Computed values

## monoclinic Ir₄MnRh [C2/m]
r²SCAN results
bulk modulus B0: 300 GPa

## Mo3W3Si2 [R32], +2% biaxial strain in the (0001) plane, other dimensions held
LAK results
density of electronic states g(E) within roughly 0.2 eV on either side of the Fermi level: 0.447 states/eV per atom

## tetragonal Al₃Ta [I4/mmm]
r²SCAN results
Fermi-level DOS including spin-orbit effects: 0.35 per eV per atom
atomization energy per atom with SOC: 4.85 eV atom⁻¹
expt.: Al3Ta (DO22, I4/mmm): cohesive energy = 4.79 eV per atom (derived from heat of formation)

## orthorhombic Cu₇F₁₂Sr [Immm]
r2SCAN+U results
magnetic moment per atom: 0.1 μB/atom

## cubic BaCaH₆LiRb [F4̄3m]
r²SCAN results
theoretical density: 2.95 g/cm3
E_coh: 2.54 eV atom⁻¹

## trigonal MnO₇SeW [P3̄]
r2SCAN+U+rVV10 results
calculated electronic band gap: 0.1 eV

## monoclinic Mg₂O₈V₃ [C2/m], T = 300 K
r2SCAN+U results
κph: 6.7 W/(m K)
isotopically pure lattice thermal conductivity: 6.8 W/(m K)
phonon thermal conductivity κph in grains of size 100 nm: 4.8 W/(m K)
thermal diffusivity α (lattice only): 2.3 mm²/s
CV: 2.90 MJ/(m³ K)
anharmonic linewidth/frequency (heat-capacity-weighted, %): 2.9

## orthorhombic F₃KMn [Imma]
r2SCAN+U results
hole effective mass along the b axis: 9.7 m0
mh* (∥ a): 12 m0
hole effective mass along the c axis: 13 m0

## monoclinic NbO₆SmSr₂ [P2₁/c]
r²SCAN results
highest longitudinal-optic (LO) polar mode frequency: 690 cm-1

## tetragonal Pt₂Si₂Zr [I4/mmm]
r²SCAN results
frequency of the lowest Γ-point optical mode (negative values denote imaginary frequencies): -59.36 cm-1

## fergusonite LuNbO4 [C2/c]
r²SCAN results
average volume per atom: 12 Å^3/atom

## monoclinic benzene (C6H6) [P21/c]
mBEEF results
electron effective mass m*: 1.66 m0